When the (001) surface of LiInP2O7 in P21 (ending in half a plane of O over PO, half a plane of O and O, from the bulk band edges) is calculated with HSE06, the E_vac − E_VBM is 11.32 eV.
When N vacancy in CaMg2N2 in P-3m1 is calculated with r2SCAN with HSE06 band edges, the (3+/2+) thermodynamic transition level above the valence band edge is 0.09 eV, the (3+/2+) thermodynamic transition level below the conduction band edge is 3.17 eV, the (2+/1+) thermodynamic transition level above the valence band edge is 0.90 eV, the (2+/1+) thermodynamic transition level below the conduction band edge is 2.35 eV, the (1+/0) thermodynamic transition level above the valence band edge is 3.20 eV and the (1+/0) thermodynamic transition level below the conduction band edge is 0.05 eV.
We ran HSE06 on NiB4 in R-3m (+2% biaxial strain in the (0001) plane) (remark: without LO-TO splitting) and found that its top zone-centre optical mode is 978 cm^-1.
When Ag7Al in P4/mmm is calculated with r²SCAN, the nearest-neighbour Ag–Ag distance is 2.85 Å and the dNN(Ag–Al) is 2.85 Å.